{"compound": "triclinic Na2Sr2PbO5", "space_group": "No. 2", "method": "r2SCAN", "αV/3 at 300 K (r2SCAN, full QHA) [ppm/°C]": 12.9, "fraction of the positive thermal expansion cancelled by negative-Grüneisen phonons at 300 K (r2SCAN) [%]": 0.0, "mismatch in average coefficient of linear thermal expansion (CLTE) at 300 K against a reference of 17 × 10⁻⁶/K (r2SCAN) [ppm/°C]": 4.6}